monoclinic GePN3 [Cc] by r2SCAN+rVV10 => unit cell volume (20 atoms) 237.2 Å³